{"formula": "RhAs", "sg": "F4̄3m", "xc": "r2SCAN+rVV10", "volume of the conventional unit cell (8 atoms) [Å³]": 160.5}
{"formula": "Mg2CdSe3", "sg": "Cc", "xc": "HSE06", "conventional cell volume [Å³]": 652.8, "number of formula units Z": 4, "volume per atom [Å³]": 27.20}
{"formula": "Ca2IrO4", "sg": "I4/mmm", "xc": "HSE06", "remark": "doubtful: the cell isn't fully relaxed", "conventional cell volume (14 atoms) [Å³]": 176.8}
{"formula": "TbCuTe₂", "sg": "P3m1", "xc": "rev-vdW-DF2", "volume of the conventional unit cell (4 atoms) [Å³]": 112.1}
{"formula": "CuGaSTe", "sg": "R3m", "xc": "PET-MAD-S 1.6+D3(BJ) (machine-learned potential)", "unit cell volume (hexagonal axes) [Å³]": 269.1, "number of formula units Z": 3}
{"formula": "YAl₃N₄", "sg": "Pmn2₁", "xc": "r2SCAN", "unit cell volume [Å³]": 192.3, "number of atoms in the cell": 16}
{"formula": "Nb₂Co₂Zn", "sg": "P4/mbm", "xc": "r2SCAN", "unit cell volume [Å³]": 143.0, "number of formula units Z": 2}
{"formula": "CuSn", "sg": "P6/mmm", "xc": "PET-OMat-S (machine-learned potential)", "unit cell volume (Z = 3) [Å³]": 118.2}
{"formula": "MnFe3Ge4", "sg": "Cm", "xc": "r2SCAN", "unit-cell volume (Z = 2) [Å³]": 229.3}
{"formula": "CdSiBi2", "sg": "P-4m2", "xc": "LDA", "volume of the conventional unit cell (Z = 1) [Å³]": 105.1}
{"formula": "VRh₂Pt₆", "sg": "C2/m", "xc": "r2SCAN", "unit-cell volume [Å³]": 264.2, "number of atoms in the cell": 18}
{"formula": "Pb8Mg2TeS5Se4", "sg": "Amm2", "xc": "PBEsol", "conventional cell volume [Å³]": 1053, "number of formula units Z": 2, "volume per atom [Å³]": 26.32}